Calculated properties

With BEEF-vdW, we obtain for SnVS₄ in P2/m, #10 (remark: doubtful: it relaxed to a cell whose proportions differ from the given one's by over 8%; another spin order may be lower) a total spin moment of 0.89 μB per formula unit.
Calculations on MgAgGa in Pnma, #62 with r²SCAN yield a total magnetic moment of 0.00 μB per formula unit.
With r²SCAN, we obtain for BaCO3 in P-6c2 a magnetic moment per formula unit of 0.00 μB.
Calculations on Y2Al2C3 in C2/m with r²SCAN yield a magnetic moment per formula unit of 0.00 μB.
With MS2, we obtain for MnFe₃ in P2/m, #10 (remark: another spin order may be lower) a magnetic moment of 7.01 μB per formula unit.
Calculations on Y₇H₂O₇F₅ in P-1, #2 with r²SCAN yield a magnetic moment of 0.00 μB/formula unit.
Calculations on Heusler FeCo2Ge in Fm-3m with GGA-PBE yield a total magnetic moment of 5.47 μB/formula unit.
With r²SCAN+U, we obtain for Cu₂Sc₂O₅ in Pna2₁, #33 a total magnetic moment of 0.00 μB per formula unit.
With r²SCAN, we obtain for cobaltous sulfide in Pa-3, #205 a net moment m per formula unit of 0.00 μB.
Calculations on Li₂V₆O₁₃ in C2/m, #12 with r²SCAN yield a total magnetic moment of 6.01 μB per formula unit.
Calculations on La₂ZnPtO₆ in P2₁/c, #14 with r²SCAN yield a net moment per formula unit of 0.00 μB.
Calculations on RuOsGe₃ in Pbcn, #60 with r²SCAN+rVV10 yield a magnetic moment of 0.00 μB per formula unit.
With LDA, we obtain for CoAgSnSb in Pmn21 a net magnetic moment of 0.11 μB per formula unit.
Calculations on Zr₄GeSb₂ in I4/mcm, #140 with GGA-PBE yield a net moment m per formula unit of 0.00 μB.
Calculations on Fe₃Co₂ in Fmmm, #69 with GGA-PBEsol (remark: another spin order may be lower) yield a total magnetic moment per formula unit of 11.0 μB.
Calculations on Pd₃Al₂ in I4/mmm, #139 with r²SCAN yield a net moment per formula unit of 0.00 μB.
Calculations on Ru₂O₅ in Cmmm, #65 with r²SCAN yield a magnetic moment per formula unit of 0.00 μB.
Calculations on Ba₁₆YZr₇O₃₂ in P4/mmm, #123 with r²SCAN (remark: the magnetic order is undecided) yield a net magnetic moment of 0.93 μB per formula unit.
With GGA-PBE, we obtain for LiRu₂Si in Fm-3m, #225 a magnetic moment of 0.00 μB per formula unit.
Calculations on Ti3Co4Zn in C2/m with GGA-PBEsol (remark: another spin order may be lower) yield a magnetic moment of 1.74 μB per formula unit.
With r²SCAN, we obtain for CaCu₄Ga in P-6m2, #187 a net magnetic moment of 0.00 μB per formula unit.
With r²SCAN, we obtain for Mn₂PdCu₃O₆ in C2, #5 (remark: another spin order may be lower) a total magnetic moment of 7.42 μB per formula unit.
With r²SCAN+rVV10, we obtain for Nb₆Mo₄CoRu in I4/mmm, #139 (remark: another spin order may be lower) a total spin moment of 1.72 μB per formula unit.
Calculations on BaNb₂O₅ in Cmmm, #65 with r²SCAN yield a net moment of 0.00 μB/formula unit.
With PBE0, we obtain for ScInGaCrO₆ in R3, #146 (remark: another spin order may be lower) a net magnetic moment of 3.0 μB/formula unit.
Calculations on Tl₄PtS₂Cl₂ in Pbam, #55 with r²SCAN yield a total spin moment per formula unit of 0.00 μB.
With r²SCAN, we obtain for GdYIn₂Al₄ in P4/mmm, #123 (remark: another spin order may be lower) a magnetic moment of 7.08 μB/formula unit.
Calculations on Y₂MnCoPb₂ in P-4m2, #115 with GGA-PBE (remark: another spin order may be lower) yield a net moment per formula unit of 4.41 μB.
With r²SCAN, we obtain for BaY6Si3B6O24F2 in P3m1 a total spin moment per formula unit of 0.00 μB.
With r²SCAN+rVV10, we obtain for W₃SeS₅ in Cmc2₁, #36 a total spin moment per formula unit of 0.00 μB.
Calculations on BaCeCuSe₂S in Cmcm, #63 with r²SCAN+rVV10 yield a net moment of 0.00 μB/formula unit.
With r²SCAN, we obtain for Sr₂Al₂HfO₇ in P-42₁m, #113 a net moment per formula unit of 0.00 μB.